Computed values

formula  symmetry  system  method  work function [eV]
La6Co13Sn(101)  I4/mcm, tetragonal  Co-terminated, with La beneath  DFT (r2SCAN)  3.00
Mg6Ir(111)  Cmcm, orthorhombic  Mg-terminated, with Mg, Mg, Mg and Ir beneath  DFT (r2SCAN)  3.74
perovskite-type TmRh3B(111)  -  terminated by half a layer of B, with TmRh3 beneath  DFT (r2SCAN)  4.66
WRh3(10-11)  P63/mmc, hexagonal  slab thickness = 15.9 Å  GAM  4.45
Ti2Rh(001)  I4/mmm, tetragonal  slab thickness = 19.4 Å  DFT-PBEsol  4.15
Pt7Al3O6(10-12)  P-3m1, trigonal  -  DFT (r2SCAN)  5.22
Ti3Bi(001)  Cmcm, orthorhombic  -  DFT (r2SCAN)  3.89
PdAu2(101)  Immm, orthorhombic  -  DFT (r2SCAN)  5.27